Simulation summary

Within RPA, on RPBE's structures, a (110)-oriented surface of cubic Zn4MoHf [F-43m, cubic] (sites: 2) is found to have a RPA adsorption energy of CO of -2.19 eV.